Compound  Symmetry  System  Theory  Result
triclinic Bi4O5Se  #2  -  r2SCAN+rVV10  formation energy per atom -1.19 eV atom⁻¹
rhombohedral BeHgS2  #160  +1.2% uniaxial strain along [0001]  LAK  hole effective mass mh* harmonically averaged over directions 0.450 m_e; E_strain 1.245 meV atom⁻¹; uniaxial tensile stress (negative in compression) 1.660 GPa